{"formula": "calcium fluoride (CaF2)", "sg": "Pnma, orthorhombic", "xc": "DFT-r2SCAN", "unit cell volume (12 atoms) [Å³]": 148.0}
{"formula": "barium strontium aluminum germanide (BaSrAlGe)", "sg": "Amm2, orthorhombic", "xc": "PET-OMat-S (machine-learned potential)", "unit cell volume [Å³]": 269.7, "number of formula units Z": 2, "volume per atom [Å³]": 33.71}
{"formula": "Zr3Pd5 intermetallic", "sg": "P4/mmm, tetragonal", "xc": "DFT-r2SCAN", "unit cell volume [Å³]": 140.5, "number of atoms in the cell": 8, "volume per atom [Å³]": 17.56}
{"formula": "Li2SiO3", "sg": "Cmc21, orthorhombic", "xc": "DFT-r2SCAN", "unit cell volume [Å³]": 234.0, "number of atoms in the cell": 24, "volume per atom [Å³]": 9.750}
{"formula": "NbHfSi2As2", "sg": "P4mm, tetragonal", "xc": "rev-vdW-DF2", "unit cell volume [Å³]": 102.5, "number of atoms in the cell": 6}
{"formula": "potassium lutetium tin oxide (KLuSn2O6)", "sg": "P4/mmm, tetragonal", "xc": "PBE+D3(BJ)", "unit cell volume (10 atoms) [Å³]": 133.1}
{"formula": "Co3Al", "sg": "P-3m1", "xc": "SevenNet-0 (machine-learned potential)", "unit cell volume (4 atoms) [Å³]": 47.05}
{"formula": "Hf30AuSbC15TeBr28", "sg": "Cm, monoclinic", "xc": "DFT-r2SCAN", "unit cell volume [Å³]": 3622, "number of atoms in the cell": 152}